Simulation summary

Within PBE+U, Fe₃Na₂O₈Ta (C2/m, no. 12) (remark: another spin order may be lower) is found to have a net magnetic moment of 5.00 μB/formula unit. Within r2SCAN, Co₄Hf₃Sn (P4/mmm, no. 123) is found to have a net magnetic moment of 4.0 μB/formula unit. Within LDA, Ni₅Pd₄ (I4/mmm, no. 139) is found to have a net magnetic moment of 4.68 μB/formula unit. Within r2SCAN, NdHgAsO (P4/nmm) (remark: 4f moments left out) is found to have a net magnetic moment of 0.00 μB/formula unit. CoNb₃ (P4/mmm, no. 123) was studied in r2SCAN+rVV10 (remark: another spin order may be lower), where its net magnetic moment equals 1.20 μB/formula unit. Within HSE06, Mn₆O₈Sn (Fm3̄m, no. 225) is found to have a net magnetic moment of 0.00 μB/formula unit. chalcopyrite ZnSnP2 (I-42d) was studied in r2SCAN+rVV10, where its net magnetic moment equals 0.00 μB/formula unit. Within r2SCAN, Sc3In2N5 (I4/mmm) is found to have a net magnetic moment of 0.00 μB/formula unit. Within r2SCAN, CrPa₂Si₂ (C2/m, no. 12) is found to have a net magnetic moment of 0.00 μB/formula unit. B₂S₂Te (P1, no. 1) was studied in r2SCAN+rVV10, where its net magnetic moment equals 0.00 μB/formula unit. Within r2SCAN+rVV10, Cs₂S₅Sn₂ (R3, no. 146) is found to have a net magnetic moment of 0.00 μB/formula unit. Within PBEsol, B₂Si₂U₃ (I4/mmm, no. 139) (remark: another spin order may be lower) is found to have a net magnetic moment of 1.15 μB/formula unit.